| Crystal | Symmetry | Theory | Result |
|---|---|---|---|
| mercury(I) monofluorophosphate (Hg2PO3F) | Ibam, no. 72 | r²SCAN | conventional cell volume 995.1 Å³; number of formula units Z 8 |
| C2H3BF4LiN | P21/c, no. 14 | r2SCAN+rVV10 | cell volume V 517.4 Å³; number of formula units Z 4 |
| L12 Ni3Fe | Pm-3m, no. 221 | EAM (force field) | volume of the unit cell 41.47 Å³; number of formula units Z 1 |
| Zr5Al3 | I4/mcm, no. 140 | r²SCAN | unit cell volume 663.4 Å³; number of atoms in the cell 32; volume per atom 20.73 Å³ |
| TiV2Ru | Immm | HSE | unit cell volume 109.8 Å³; number of atoms in the cell 8; volume per atom 13.72 Å³ |
| Lu2Hf2O5Se2 | I4/mmm, no. 139 | LDA | unit cell volume (22 atoms) 353.0 Å³; volume per atom 16.05 Å³ |
| tin (Sn) | Pm-3m, no. 221 | LDA | unit-cell volume (1 atom) 26.98 Å³ |
| RbAu3Te2 | P-3m1, no. 164 | r²SCAN | unit cell volume (6 atoms) 204.7 Å³; volume per atom 34.12 Å³ |
| ordered Zr0.5Ti0.5O2 | P21/m, no. 11 | CHGNet 0.3.0 (machine-learned potential) | unit cell volume 224.8 Å³; number of atoms in the cell 12 |
| La4PTe3 | Cmmm | PET-MAD-S 1.6 (machine-learned potential) | unit-cell volume (16 atoms) 519.3 Å³; volume per atom 32.46 Å³ |
| LaAuSe2 | Pnnm, no. 58 | MACE-MPA-0 (machine-learned potential) | unit cell volume 230.8 Å³; number of formula units Z 2 |
| Cr2NbO6 | P42/mnm, no. 136 | r2SCAN+U | volume of the unit cell 186.8 Å³; number of atoms in the cell 18 |
| WV2S5Te | Cm | rVV10 | unit cell volume 351.7 Å³; number of formula units Z 2 |
| YSc3Ni2 | C2/m, no. 12 | r²SCAN | unit cell volume 478.1 Å³; number of atoms in the cell 24; volume per atom 19.92 Å³ |
| CaPtSn | P-62m, no. 189 | r²SCAN | conventional cell volume 198.6 Å³; number of atoms in the cell 9; volume per atom 22.07 Å³ |
| sodium yttrium fluoride (NaYF4) | R-3m, no. 166 | GGA-PBEsol | unit cell volume (hexagonal axes) 248.8 Å³; number of formula units Z 3 |